r2SCAN run on Co2Mg3P2 (No. 63) finished: unit cell volume = 404.6 Å³, number of formula units Z = 4
PET-MAD-S 1.6 (machine-learned potential) run on ZnBeSi2P4 (No. 5) finished: volume of the unit cell = 285.5 Å³, number of atoms in the cell = 16, volume per atom = 17.85 Å³
AM05 run on Li2Cs3Cl5 (No. 44) finished: conventional cell volume = 598.6 Å³, number of formula units Z = 2
PET-MAD-S 1.6 (machine-learned potential) run on Ag5Ge (No. 38) finished: unit cell volume (Z = 2) = 209.1 Å³
r2SCAN+rVV10 run on NaGd(SO4)2·H2O (P3221) finished: unit cell volume = 515.2 Å³, number of atoms in the cell = 45
PBEsol run on AgTlSe (No. 129) finished: conventional cell volume = 146.0 Å³, number of atoms in the cell = 6
rev-vdW-DF2 run on SnInLa2 (No. 123) finished: volume of the unit cell = 119.5 Å³, number of formula units Z = 1, volume per atom = 29.88 Å³
r2SCAN run on Ti4MgCaO8 (No. 38) finished: unit-cell volume = 286.3 Å³, number of atoms in the cell = 28, volume per atom = 10.23 Å³
r2SCAN run on Ti3PtC (Imma) finished: cell volume (Z = 4) = 283.6 Å³, volume per atom = 14.18 Å³
r2SCAN+D4 run on GaSiTe (No. 166) finished: volume of the conventional unit cell (hexagonal axes) = 484.0 Å³, number of atoms in the cell = 18, volume per atom = 26.89 Å³
r2SCAN run on ReW3C4 (No. 187) finished: unit cell volume (8 atoms) = 82.32 Å³
BLYP run on Ni2MoSi3 (No. 26) finished: conventional cell volume (12 atoms) = 165.5 Å³